DFT (PBEsol) gives orthorhombic ordered HfSi0.5Ge0.5O4 (space group Cmmm, #65) a conventional cell volume of 252.0 Å³ and a number of atoms in the cell of 24. MACE-MPA-0 (machine-learned potential) predicts that rhombohedral ScInGa2O6 (space group R3, #146) has a conventional cell volume (hexagonal axes) of 336.2 Å³ and a number of formula units Z of 3.